Computed values

AmCl₃ (P6₃/m, #176) | r²SCAN | E_form -2.32 eV per atom; vs expt.: formation enthalpy -977.8 kJ/mol (298.15 K)
Ra₂Nb₂O₇ (Cmc2₁, #36) | r²SCAN | E_form -3.10 eV per atom